Simulation summary

tetragonal TiAuGa2 (P4/mmm) | DFT-PBEsol | Debye characteristic temperature from elastic data: 305.8 K
Ga2InB2As5 (Imm2) | MACE-MPA-0 (machine-learned potential) | Debye characteristic temperature from elastic data: 286.9 K